DFT results

* monoclinic RbCr₃O₈ (C2/m): r2SCAN+U reaction energy for O₂ evolution 1.21 eV per molecule, weight fraction released as O₂ in the first step 9.7 %
* trigonal RbLiCrO₄ (P31c), species: O2, start: crystal: DFT (PBE) reaction energy for O₂ evolution 4.56 eV per molecule, weight fraction released as O₂ in the first step 3.8 %
* K3FeO4 (Fmm2): DFT (r2SCAN) (remark: the crystal is unstable) reaction energy for O₂ evolution 2.09 eV per molecule
* Ba2NdFeO5 (Ima2): r2SCAN+U (remark: the crystal is unstable) reaction energy for O₂ evolution 6.17 eV per molecule
* CsTlO2 (R-3m): DFT (r2SCAN) (remark: the crystal is unstable) reaction energy for O₂ evolution 1.76 eV per molecule